1. Mn2SrSb2 (P-3m1): r2SCAN+rVV10 unit cell volume (5 atoms) 138.9 Å³
2. InCd2CuS4 (Cm): DFT-PBEsol unit cell volume (16 atoms) 362.4 Å³, volume per atom 22.65 Å³